DFT results

Na4Al3Si3O12I (space group P-43n) | r2SCAN | ratio of bulk to shear moduli (K/G) 1.98 | longitudinal speed of sound 6.24 km s⁻¹ | vt 3.43 km s⁻¹ | average sound velocity 3.82 km s⁻¹ | θD 452 K | minimum phonon thermal conductivity 1.2 W/m-K
Na2HgSiS4 (space group I-4) | r²SCAN+rVV10 | Vzz at the Si nucleus 1.30 ×10²¹ V/m² | asymmetry parameter η of the Si EFG tensor 0.00 | Vzz at the S nucleus 10.5 ×10²¹ V/m² | asymmetry parameter η of the S EFG tensor 0.84 | unsigned quadrupole coupling constant (QCC) of S 17.6 MHz | maximum sulfur nuclear quadrupole resonance (NQR) frequency 9.77 MHz
(110)-oriented Rh8Al surface (space group I4/mmm), 5.7 Å thick film | HSE06 | near-Fermi-level density of states (DOS, window half-width ≈ 0.2 eV) 0.910 states/eV per atom
SrCO3 (space group R3m) | HSE06 | conduction-band effective mass 0.76 m₀
SrRh3Sn2 (space group P6/mmm) | r2SCAN | Re εr at 633 nm wavelength -9.3 | dielectric loss factor ε″ at 633 nm wavelength 15
La5TaN6 (space group C2/m) | r2SCAN | ΔHf -1.49 eV per atom
α-beryllium chloride (space group Ibam), Mg_Be defect | r²SCAN+rVV10 with HSE06 band edges | ZPL energy for electron capture by the +1 charge state 6.67 eV | Franck–Condon shift for electron capture at charge +1 1.77 eV | PL band maximum ħω_max for radiative capture of a CBM electron in charge state +1 4.90 eV | FWHM at room temperature of the luminescence from electron capture by a centre of charge +1 0.77 eV
MgCd2ZnS4 (space group R3m) | HSE06 | atomic volume 23.4 Å³/atom